Calculations on GeOF2 (P21) with r2SCAN + SOC yield a valence spin splitting of 5 meV and a conduction spin splitting of 0.00 meV.